r2SCAN+D4 gives cementite (Fe3C) (Pnma) a unit cell volume (Z = 4) of 152.5 Å³ and a volume per atom of 9.530 Å³.